Computed values

When IrLaBa₂O₆ [C2/m, #12] is calculated with CHGNet 0.3.0 (machine-learned potential), the conventional cell volume is 323.1 Å³ and the number of formula units Z is 2.
When B₂PN [Cm, #8] is calculated with DFT-PBE, the cell volume (Z = 6) is 208.6 Å³.
When W₂BiS₄Cl₃ [P312, #149] is calculated with DFT-r2SCAN, the cell volume V (20 atoms) is 494.4 Å³.
When NiRu₃ [Pmmm, #47] is calculated with PET-OMat-S (machine-learned potential), the cell volume is 52.45 Å³ and the number of formula units Z is 1.
We ran PET-MAD-S 1.6 (machine-learned potential) on Y4Au3Zn [P4/mmm] and found that its unit-cell volume is 184.8 Å³, its number of formula units Z is 1 and its volume per atom is 23.10 Å³.
When GaKCs₂OS₂ [P2₁/c, #14] is calculated with DFT-r2SCAN, the unit cell volume is 809.5 Å³, the number of formula units Z is 4 and the volume per atom is 28.91 Å³.
When Pb₂PdSe₂O₆Cl₂ [P2₁/c, #14] is calculated with DFT-r2SCAN, the volume of the unit cell is 481.0 Å³ and the number of formula units Z is 2.
When TaTi₂HfO₈ [Cmmm, #65] is calculated with CHGNet 0.3.0 (machine-learned potential), the unit cell volume (24 atoms) is 278.6 Å³ and the volume per atom is 11.61 Å³.
When Hf₃SiO₈ [I4̄2m, #121] is calculated with DFT-HSE06, the unit cell volume (Z = 2) is 253.2 Å³.
We ran rev-vdW-DF2 on Ta₂N₂PBr [Pc, #7] and found that its unit-cell volume (12 atoms) is 227.6 Å³ and its volume per atom is 18.97 Å³.
We ran DFT-r2SCAN on Zn3HgSSeTe2 [Fmm2] and found that its unit cell volume is 1680 Å³ and its number of formula units Z is 8.
We ran DFT-r2SCAN on Nb₄B₂SnSb [P6̄m2, #187] and found that its unit cell volume is 131.9 Å³ and its number of formula units Z is 1.